First-principles data

* indium tellurate (No. 150), Mg(In), site 3f at 0.71 0 0.5, in the growth that favours it most: r2SCAN with HSE06 band edges (remark: further charges may be stable) formation energy (charge +1, Fermi level at VBM) 2.18 eV, formation energy (charge 0, Fermi level at VBM) 1.57 eV, formation energy (charge -1, Fermi level at VBM) 2.86 eV
* Li2GeO3 (Cmc21), interstitial Li, in the growth that favours it most: r2SCAN with HSE06 band edges (remark: further charges may be stable) formation energy (charge +1, Fermi level at VBM) -2.74 eV
* Ba2NdSbO6 (No. 148), V(Nd), in the growth that favours it most: r2SCAN with HSE06 band edges formation energy (charge +1, Fermi level at VBM) 2.80 eV, formation energy (charge 0, Fermi level at VBM) 4.18 eV, formation energy (charge -3, Fermi level at VBM) 8.31 eV
* Ba2ZrTiO6 (No. 225), Al(Ti), in the growth that favours it most: r2SCAN with HSE06 band edges formation energy (charge +1, Fermi level at VBM) 1.13 eV, formation energy (charge 0, Fermi level at VBM) 1.49 eV, formation energy (charge -1, Fermi level at VBM) 2.08 eV
* WO(P2O7) (No. 12), C(O), site 8j at 0.11 0.26 0.11, in the growth that favours it most: r2SCAN+rVV10 with HSE06 band edges (remark: further charges may be stable) formation energy (charge +4, Fermi level at VBM) -4.61 eV, formation energy (charge +1, Fermi level at VBM) 2.00 eV, formation energy (charge 0, Fermi level at VBM) 4.32 eV, formation energy (charge -1, Fermi level at VBM) 7.08 eV, formation energy (charge -2, Fermi level at VBM) 11.18 eV
* ordered Sc0.25Al0.75N (No. 8), V(Sc), in the growth that favours it most: r2SCAN with HSE06 band edges (remark: further charges may be stable) formation energy (charge -3, Fermi level at VBM) 14.03 eV
* Zn3Te2Se (No. 9), Te(Zn), site 4a at 0.03 0.42 0.02, in the growth that favours it most: r2SCAN+rVV10 with HSE06 band edges formation energy (charge +2, Fermi level at VBM) 1.28 eV, formation energy (charge +1, Fermi level at VBM) 1.47 eV, formation energy (charge 0, Fermi level at VBM) 2.23 eV, formation energy (charge -1, Fermi level at VBM) 3.55 eV, formation energy (charge -2, Fermi level at VBM) 5.21 eV
* In2AlN3 (No. 36), Eu(In), in equilibrium with the phases into which the crystal would decompose: r2SCAN with HSE06 band edges (remark: further charges may be stable) formation energy (charge -1, Fermi level at VBM) 3.22 eV
* ordered GeTe0.5Se0.5 (No. 6), Te(Se), in the growth that favours it most: r2SCAN+rVV10 with HSE06 band edges (remark: Its formation energy is below zero at every Fermi level, so either the crystal takes up this defect in bulk, or a competing phase that would limit it isn't listed) formation energy (charge 0, Fermi level at VBM) -0.13 eV
* stannite Ag2CdSnS4, Ag(Cd), in the growth that favours it most: r2SCAN+rVV10 with HSE06 band edges formation energy (charge 0, Fermi level at VBM) 0.81 eV, formation energy (charge -1, Fermi level at VBM) 0.98 eV
* BaSrCu2Se2F2 (No. 99), V(F), in the growth that favours it most: r2SCAN with HSE06 band edges formation energy (charge +1, Fermi level at VBM) 0.78 eV, formation energy (charge 0, Fermi level at VBM) 2.43 eV, formation energy (charge -1, Fermi level at VBM) 5.38 eV
* BaW2TeO9 (No. 4), K(Ba), in the growth that favours it most: r2SCAN with HSE06 band edges formation energy (charge +1, Fermi level at VBM) 1.17 eV, formation energy (charge 0, Fermi level at VBM) 1.87 eV, formation energy (charge -1, Fermi level at VBM) 2.85 eV
* LiTlS (No. 129), S(Tl), in the growth that favours it most: r2SCAN+rVV10 with HSE06 band edges formation energy (charge +1, Fermi level at VBM) 0.66 eV, formation energy (charge -1, Fermi level at VBM) 1.72 eV
* Y6SeO12 (R-3), interstitial Y, in equilibrium with the phases into which the crystal would decompose: r2SCAN with HSE06 band edges (remark: further charges may be stable) formation energy (charge +3, Fermi level at VBM) -0.14 eV, formation energy (charge +2, Fermi level at VBM) 0.90 eV, formation energy (charge +1, Fermi level at VBM) 1.71 eV
* BaSbO2Cl (Cmcm), interstitial H, in the growth that favours it most: r2SCAN with HSE06 band edges formation energy (charge +1, Fermi level at VBM) -0.32 eV, formation energy (charge 0, Fermi level at VBM) 2.77 eV, formation energy (charge -1, Fermi level at VBM) 4.61 eV
* BaSr2AlO4F (No. 140), K(Ba), in the growth that favours it most: r2SCAN with HSE06 band edges (remark: further charges may be stable) formation energy (charge 0, Fermi level at VBM) 0.88 eV, formation energy (charge -1, Fermi level at VBM) 1.97 eV